## NbGaO2 [#166]
DFT-r2SCAN results
cell volume (hexagonal axes, Z = 3): 151.0 Å³
volume per atom: 12.58 Å³

## WB4 [#194]
DFT-PBEsol results
cell volume: 81.73 Å³
number of atoms in the cell: 10

## LaRhGa6 [P4/mmm]
r²SCAN+SOC results
cell volume: 149.7 Å³
number of atoms in the cell: 8
volume per atom: 18.71 Å³

## SnIrTeSe6 [#148]
r²SCAN+rVV10 results
cell volume (hexagonal axes, Z = 6): 1334 Å³

## HfZrTa4Mo2C6 [#6]
DFT-r2SCAN results
cell volume: 174.1 Å³
number of formula units Z: 1

## Hg2Zn4S2Te3Se [#8]
DFT-PBEsol results
cell volume (Z = 2): 625.5 Å³
volume per atom: 26.06 Å³

## CoPdNi4 [#65]
EAM (force field) results
cell volume: 140.1 Å³
number of atoms in the cell: 12

## Cu2HfP2 [#164]
HSE03 results
cell volume (5 atoms): 77.26 Å³

## ZnMoO4 [P21/c]
DFT-r2SCAN results
cell volume: 334.6 Å³
number of formula units Z: 4

## NbNi2CoAl2 [#51]
DFT-r2SCAN results
cell volume (12 atoms): 149.0 Å³
volume per atom: 12.42 Å³

## Mg2SnS4 [#62]
DFT-r2SCAN results
cell volume: 612.4 Å³
number of atoms in the cell: 28

## Si2H6Te [#34]
r²SCAN+D4 results
cell volume: 305.5 Å³
number of formula units Z: 2
volume per atom: 16.97 Å³

## CuV3O8 [#2]
r²SCAN+U results
cell volume (12 atoms): 149.5 Å³

## SrCuSb [#194]
PET-MAD-S 1.6 (machine-learned potential) results
cell volume (Z = 2): 156.5 Å³
volume per atom: 26.09 Å³

## In5PAsSb3 [#44]
PET-OMAD-S (machine-learned potential) results
cell volume (20 atoms): 625.8 Å³

## CSi4 [Imm2]
GFN1-xTB (tight binding) results
cell volume (Z = 4): 339.8 Å³

## KRhSe2 [R-3m]
DFT-PBEsol results
cell volume (hexagonal axes, Z = 3): 267.5 Å³

## Mg4AsCl5 [#189]
DFT-PBEsol results
cell volume (10 atoms): 249.1 Å³
volume per atom: 24.91 Å³

## NiS2 [#61]
DFT-PBE results
cell volume: 227.0 Å³
number of formula units Z: 4

## Co3Pd2Si5 [#12]
DFT-r2SCAN results
cell volume: 251.9 Å³
number of formula units Z: 2
volume per atom: 12.60 Å³

## HfZrPt2Pd4 [P4/mmm]
DFT-PBEsol results
cell volume (8 atoms): 125.0 Å³

## Ni2Ga2O5 [#12]
r²SCAN+U results
cell volume (Z = 16): 1423 Å³

## CaIrIn5 [P4/mmm]
DFT-PBE results
cell volume: 168.8 Å³
number of atoms in the cell: 7

## C5H4N2Se2 [#11]
r²SCAN+D3(BJ)-ATM results
cell volume: 309.4 Å³
number of formula units Z: 2
volume per atom: 11.90 Å³